Simulation summary

Cr₃Hf₂B₆ in Cmmm by DFT-PBE → total magnetic moment 0.00 μB/formula unit
Ni2Ti3Cu3Al2 in Pm by DFT-PBEsol (remark: doubtful: it relaxed to a cell whose proportions differ from the given one's by over 8%; another spin order may be lower) → total magnetic moment 0.67 μB/formula unit
CuAl2SbO6 in Pna21 by r2SCAN+rVV10 → total magnetic moment 0.00 μB/formula unit
InUCl5 in C2/c by r2SCAN+U → total magnetic moment 0.00 μB/formula unit
Zn₁₁Y in Pm3̄m by DFT-r2SCAN → total magnetic moment 0.00 μB/formula unit
WMnKF₆ in R3 by r2SCAN+U → total magnetic moment 2.00 μB/formula unit
Re₂BaO₈ in R3 by DFT-r2SCAN → total magnetic moment 0.00 μB/formula unit
Co₇Sc₂B₃ in P6/mmm by DFT-PBE (remark: another spin order may be lower) → total magnetic moment 3.77 μB/formula unit
tetragonal FeTe in P4/nmm by vdW-DF3-opt2 → total magnetic moment 2.0 μB/formula unit
CdPd₂Ca in I4/mmm by DFT-r2SCAN → total magnetic moment 0.00 μB/formula unit
ZnLa₂O₄ in Pnma by DFT-r2SCAN → total magnetic moment 0.00 μB/formula unit
SrMnSeO6 in P312 by ωB97X (remark: other calculations of this phase find no net moment) → total magnetic moment 3.00 μB/formula unit